Simulation summary

r2SCAN predicts that MgTiNiCu [F-43m] has a NN Mg–Ni separation of 2.62 Å, a NN Ti–Cu separation of 2.62 Å and a NN Ti–Ni separation of 2.62 Å.
r²SCAN+rVV10 predicts that Pr(NH2SO3)3·2H2O [P-1] has an electron band mass of 6.00 m0.
r2SCAN predicts that Ti3Au4Al [I4/mmm] has a total spin moment (SOC included) of 2.12 μB per formula unit.
HSE06 gives FeB-type ZrSi a calculated band gap of 0.00 eV. As measured, ZrSi (Pnma) has a band gap of 0 eV (B27, metallic, no gap).
r²SCAN+U+rVV10 predicts that LaFeSnO5 [C2/m] has a calculated band gap of 2.40 eV.
r2SCAN gives MnPaP2N6 [C2/c] a magnetic moment of 0.00 μ_B/atom.
r2SCAN gives CsHgScF6 [P312] an E_above_hull of 47 meV per atom, an E_coh of 4.25 eV atom⁻¹, a D_calc of 4.32 g/cm3 and a heat of formation with spin-orbit effects included of -3.084 eV atom⁻¹.
r2SCAN gives TaRu3Si2 [P4/mmm] an unscreened free-carrier plasma energy ħω_p of 5.72 eV, a lowest principal unscreened plasma frequency of 3.05 eV, a solar absorptivity of the opaque material of 45 %, a daylight transmittance of a 10 nm film of 25 %, a hyperbolic bandwidth of 0.27 eV and an average imaginary part of the interband relative permittivity (800–2500 nm) of 16.
r2SCAN gives CsB3O5 [P212121] a stiffness matrix element C11 of 39.4 GPa, a stiffness matrix element C12 of 6.2 GPa, a stiffness matrix element C13 of 31.4 GPa, a stiffness matrix element C22 of 101 GPa, a stiffness matrix element C23 of 19.8 GPa and a stiffness matrix element C33 of 29.3 GPa.
r²SCAN+rVV10 gives Cs2LiVS4 [Fddd] a NN V–S separation of 2.15 Å, a NN Li–S separation of 2.40 Å and a NN Cs–S separation of 3.52 Å.
r2SCAN gives MnIrZnGa [F-43m] a mean Bader atomic volume of manganese of 11.1 Å3, a mean Bader atomic volume of iridium of 20.8 Å3, a mean Bader atomic volume of zinc of 11.3 Å3 and a mean Bader atomic volume of gallium of 12.3 Å3.
r²SCAN with HSE06 band edges gives a chlorine-for-oxygen substitution in BaY2Si2O7F2 [P-1] (Wyckoff position 2i (0.29, 0.55, 0.64), at the chemical potential limit that most favours the defect) (remark: further charges may be stable) an E_form at the VBM (q = +1) of -1.27 eV, an E_form at the VBM (q = 0) of 4.34 eV and an E_form at the VBM (q = -1) of 8.57 eV.